First-principles data

BaPdAl$_{3}$ (space group Cmcm, No. 63) | r2SCAN meta-GGA | CIE L* 78 | CIELAB a* (+ red, − green) 0.00 | yellowness (b*) 11 | chroma C* 11
SrAgAuIn (space group R3m, No. 160) | r2SCAN meta-GGA | CIE L* 84 | CIELAB a* (+ red, − green) 0.00 | yellowness (b*) 22 | chroma C* 22
CuIrTe4 (space group C2/m) | r2SCAN+rVV10 | CIE L* 80 | CIELAB a* (+ red, − green) 2 | yellowness (b*) 2 | chroma C* 3
W$_{8}$Mo (space group I4/mmm, No. 139) | r2SCAN meta-GGA | CIE L* 79 | CIELAB a* (+ red, − green) -1 | yellowness (b*) 3 | chroma C* 3